At the r²SCAN level, KSm(SO4)2·H2O (space group P21/c) shows an effective hole mass 10° away from the [101] direction of 11 m₀, a hole effective mass along [010] of 17 m₀ and an effective hole mass 9° away from the [10−1] direction of 26 m₀.
According to r2SCAN+rVV10, monoclinic Tl2UO2S2 (space group C2/m, monoclinic) has a hole effective mass at 2 degrees from the crystallographic a direction of 0.24 m₀, a hole effective mass along [010] of 2.6 m₀ and a hole effective mass at 2° from the c* axis of 4.8 m₀.
According to r²SCAN, orthorhombic Sr2ZnRuO5 (space group Cmc21, orthorhombic) has a mh* along a of 0.97 m₀ and a hole effective mass along the c axis of 21 m₀.
At the r2SCAN+rVV10 level, orthorhombic Rb2SrCl4 (space group Pbam, orthorhombic) shows a hole effective mass along [010] of 3.1 m₀, a hole effective mass along the c axis of 4.0 m₀ and a mh* along a of 7.0 m₀.
According to r2SCAN+rVV10, tetragonal TlBiOSe (space group P4/nmm, tetragonal) has a hole effective mass in the ab plane of 0.62 m₀ and a hole effective mass along the c axis of 0.54 m₀.
According to r2SCAN+rVV10, monoclinic C4H10BN3 (space group P21/c, monoclinic) has a hole effective mass along [010] of 5.3 m₀ and a hole mass 8° off the c-axis of 7.4 m₀.
At the r²SCAN level, monoclinic Li3TbY2Se6 (space group C2/m, monoclinic) shows an out-of-plane hole effective mass (⊥ ab) of 0.35 m₀, a mh* along a of 1.9 m₀ and a hole effective mass along [010] of 1.9 m₀.
At the r²SCAN level, monoclinic Sm5DyN6 (space group C2/m, monoclinic) shows an effective hole mass 5° away from the [10−1] direction of 0.43 m₀ and a mh* perpendicular to that direction of 0.45 m₀.
At the r²SCAN level, Ca4Ti3O10 (space group Pbca) shows a mh* along a of 3.8 m₀, a hole effective mass along [010] of 5.4 m₀ and a hole effective mass along the c axis of 45 m₀.
At the r2SCAN+rVV10 level, triclinic CsHfCl14 (space group P1, triclinic) shows a hole effective mass at 11° from the b axis of 7.3 m₀, a hole effective mass at 20 degrees from the crystallographic a direction of 21 m₀ and a hole effective mass at 7° from the c* axis of 48 m₀.
At the r2SCAN+rVV10 level, orthorhombic Pb6LaO7Br (space group Cmcm, orthorhombic) shows a mh* along a of 0.97 m₀ and a hole effective mass along the c axis of 1.1 m₀.
According to r²SCAN, monoclinic CdTa(BF4)F6 (space group P21/c, monoclinic) has a hole effective mass at 3° from the c* axis of 26 m₀ and a hole effective mass along [010] of 26 m₀.
At the r2SCAN+rVV10 level, orthorhombic Ba2ZnP2 (space group Ibam, orthorhombic) shows a hole effective mass along the c axis of 0.20 m₀, a mh* along a of 2.7 m₀ and a hole effective mass along [010] of 25 m₀.
According to r2SCAN+rVV10, monoclinic C4H10N4Si (space group P21, monoclinic) has a hole effective mass along [010] of 6.7 m₀.
According to r²SCAN, rhombohedral MgTeF6 (space group R-3, rhombohedral) has a hole effective mass in the ab plane of 18 m₀ and a hole effective mass along the c axis of 2.9 m₀.
According to r²SCAN, orthorhombic Li2SiSeS2 (space group Cmc21, orthorhombic) has a hole effective mass along the c axis of 1.4 m₀, a hole effective mass along [010] of 2.9 m₀ and a mh* along a of 2.9 m₀.